First-principles data

Crystal & Space group & Functional & Result \\
\hline
C$_{15}$H$_{17}$N$_3$O$_4$ & #2 & r²SCAN+rVV10 & unit cell volume 704.3 Å³; number of atoms in the cell 78 \\
Ni2Zn2Ge & P-3m1 & DFT-r2SCAN & unit cell volume (Z = 1) 67.25 Å³; volume per atom 13.45 Å³ \\
Co13Pt3 & P-6m2 & r²SCAN+rVV10 & unit cell volume (16 atoms) 185.9 Å³ \\
PtTaSi & #11 & SOGGA & unit cell volume (Z = 2) 90.25 Å³; volume per atom 15.04 Å³ \\
MgWO4 & C2/m & r²SCANh & unit cell volume 641.3 Å³; number of atoms in the cell 48 \\
AgRh$_2$Ba$_6$ & #12 & DFT-r2SCAN & unit cell volume 820.1 Å³; number of atoms in the cell 18 \\
zinc-blende AlSb & - & DFT (LDA) & unit cell volume (Z = 4) 227.0 Å³ \\
Ti$_2$Ni & #225 & DFT-PBE & unit cell volume (Z = 4) 199.8 Å³ \\